r2SCAN+U and HSE06 run on FeZnF4 (space group Cmmm) finished: clamped-ion dielectric permittivity ε(∞) = 2.34, ionic contribution to the dielectric constant = 4.92, index of refraction (n) = 1.53, Δn = 0.028, below-bandgap Fresnel reflectance = 0.044, electronic polarizability volume = 5.25 Å³ per formula unit
HSE run on Al2Zn2S5 (space group P2_1) finished: clamped-ion dielectric permittivity ε(∞) = 4.69, index of refraction (n) = 2.16, Δn = 0.019, below-bandgap Fresnel reflectance = 0.135, electronic polarizability volume = 24.6 Å³ per formula unit
r²SCAN run on Ca2RhSbO6 (space group P21/c) finished: clamped-ion dielectric permittivity ε(∞) = 5.71, ionic contribution to the dielectric constant = 8.20, index of refraction (n) = 2.39, Δn = 0.045, below-bandgap Fresnel reflectance = 0.168, electronic polarizability volume = 17.1 Å³ per formula unit
r²SCAN run on Ca2InGaS5 (space group Cmc21) finished: clamped-ion dielectric permittivity ε(∞) = 5.78, ionic contribution to the dielectric constant = 11.0, index of refraction (n) = 2.40, Δn = 0.076, below-bandgap Fresnel reflectance = 0.170, electronic polarizability volume = 28.6 Å³ per formula unit
r²SCAN run on beta-TiBa2O4 finished: clamped-ion dielectric permittivity ε(∞) = 3.64, ionic contribution to the dielectric constant = 10.9, index of refraction (n) = 1.91, Δn = 0.049, below-bandgap Fresnel reflectance = 0.098, electronic polarizability volume = 13.9 Å³ per formula unit; vs experiment: refractive index 1.891 (at 589 nm, least principal value)
HSE run on Ag8SF6 (space group R-3) finished: clamped-ion dielectric permittivity ε(∞) = 4.63, index of refraction (n) = 2.15, Δn = 0.106, below-bandgap Fresnel reflectance = 0.134, electronic polarizability volume = 31.2 Å³ per formula unit
r2SCAN and HSE06 run on Zn2CuBaF8 (space group P-1) finished: clamped-ion dielectric permittivity ε(∞) = 2.21, ionic contribution to the dielectric constant = 4.76, index of refraction (n) = 1.49, Δn = 0.065, below-bandgap Fresnel reflectance = 0.038, electronic polarizability volume = 11.9 Å³ per formula unit
r²SCAN run on BeCdS2 (space group Pna2_1) finished: clamped-ion dielectric permittivity ε(∞) = 5.31, ionic contribution to the dielectric constant = 3.45, index of refraction (n) = 2.30, Δn = 0.061, below-bandgap Fresnel reflectance = 0.156, electronic polarizability volume = 10.8 Å³ per formula unit
HSE run on MoNa2O2F4 (space group P2_1/c) finished: clamped-ion dielectric permittivity ε(∞) = 2.18, index of refraction (n) = 1.48, Δn = 0.068, below-bandgap Fresnel reflectance = 0.037, electronic polarizability volume = 8.58 Å³ per formula unit
HSE run on AgGeTaO5 (space group C2/c) finished: clamped-ion dielectric permittivity ε(∞) = 3.97, index of refraction (n) = 1.99, Δn = 0.076, below-bandgap Fresnel reflectance = 0.110, electronic polarizability volume = 12.5 Å³ per formula unit
r²SCAN run on α-quartz BeF2 finished: clamped-ion dielectric permittivity ε(∞) = 1.80, ionic contribution to the dielectric constant = 1.64, index of refraction (n) = 1.34, Δn = 0.003, below-bandgap Fresnel reflectance = 0.021, electronic polarizability volume = 1.64 Å³ per formula unit; vs experiment: BeF2 (amorphous): refractive index 1.275 (visible light, printed wavelength doubtful)
HSEsol run on Al2Ca3Si3O12 garnet finished: clamped-ion dielectric permittivity ε(∞) = 3.00
r²SCAN run on NaZnPO4 (space group P21/c) finished: clamped-ion dielectric permittivity ε(∞) = 2.41, ionic contribution to the dielectric constant = 2.95, index of refraction (n) = 1.55, Δn = 0.010, below-bandgap Fresnel reflectance = 0.047, electronic polarizability volume = 7.27 Å³ per formula unit
r2SCAN+U and HSE06 run on SrZnFe(PO4)2 (space group P-1) finished: clamped-ion dielectric permittivity ε(∞) = 2.91, ionic contribution to the dielectric constant = 6.07, index of refraction (n) = 1.71, Δn = 0.043, below-bandgap Fresnel reflectance = 0.068, electronic polarizability volume = 14.5 Å³ per formula unit
r2SCANh run on perovskite MgKF3 finished: clamped-ion dielectric permittivity ε(∞) = 2.00; vs experiment: electronic permittivity 2.04 (cubic perovskite)
HSE run on CrSn2F6 (space group P-1) finished: clamped-ion dielectric permittivity ε(∞) = 3.13, index of refraction (n) = 1.77, Δn = 0.127, below-bandgap Fresnel reflectance = 0.077, electronic polarizability volume = 13.8 Å³ per formula unit
r²SCAN run on RhYBa3O6 (space group R-3c) finished: clamped-ion dielectric permittivity ε(∞) = 4.74, ionic contribution to the dielectric constant = 10.2, index of refraction (n) = 2.18, Δn = 0.147, below-bandgap Fresnel reflectance = 0.137, electronic polarizability volume = 23.4 Å³ per formula unit
HSE run on SnCuEr3S7 (space group P6_3) finished: clamped-ion dielectric permittivity ε(∞) = 6.71, index of refraction (n) = 2.59, Δn = 0.000, below-bandgap Fresnel reflectance = 0.196, electronic polarizability volume = 39.2 Å³ per formula unit
LDA run on Al5Y3O12 garnet finished: clamped-ion dielectric permittivity ε(∞) = 3.65; vs experiment: electronic permittivity 3.5 (garnet)
HSE run on TiAsO4F (space group C2/c) finished: clamped-ion dielectric permittivity ε(∞) = 3.59, index of refraction (n) = 1.90, Δn = 0.206, below-bandgap Fresnel reflectance = 0.096, electronic polarizability volume = 9.93 Å³ per formula unit
HSE run on SnPtO4 (space group I4_1md) finished: clamped-ion dielectric permittivity ε(∞) = 5.62, index of refraction (n) = 2.37, Δn = 0.135, below-bandgap Fresnel reflectance = 0.165, electronic polarizability volume = 9.98 Å³ per formula unit
r²SCAN run on cubic double perovskite TaGaSr2O6 (remark: has imaginary modes) finished: clamped-ion dielectric permittivity ε(∞) = 4.16, index of refraction (n) = 2.04, Δn = 0.000, below-bandgap Fresnel reflectance = 0.117, electronic polarizability volume = 15.0 Å³ per formula unit, highest polar longitudinal optical phonon frequency = 767 cm-1
HSE run on AlLiNa2H6 (space group Fm-3m) finished: clamped-ion dielectric permittivity ε(∞) = 3.35, index of refraction (n) = 1.83, Δn = 0.000, below-bandgap Fresnel reflectance = 0.086, electronic polarizability volume = 10.1 Å³ per formula unit
HSE run on MoN2F5 (space group Immm) finished: clamped-ion dielectric permittivity ε(∞) = 2.14, index of refraction (n) = 1.46, Δn = 0.034, below-bandgap Fresnel reflectance = 0.035, electronic polarizability volume = 8.44 Å³ per formula unit